First-principles data

Within DFT (r2SCAN), MgZr2In3 [Cmmm, #65] is found to have a CIE L* of 76, a redness (a*) of -1, a CIELAB yellow-blue coordinate b* of -3 and a chroma C* of 3.
TaRhZn [P63/mmc, #194] was studied in DFT (r2SCAN), where its CIE L* equals 81, its redness (a*) equals -2, its CIELAB yellow-blue coordinate b* equals 0.00 and its chroma C* equals 2.
Within DFT (r2SCAN), SrCaMg4Pt2 [Amm2, #38] is found to have a CIE L* of 82, a redness (a*) of 1, a CIELAB yellow-blue coordinate b* of 6 and a chroma C* of 6.
Within DFT (r2SCAN), LaNbRuGe2 [I-4m2, #119] is found to have a CIE L* of 74, a redness (a*) of 4, a CIELAB yellow-blue coordinate b* of -3 and a chroma C* of 5.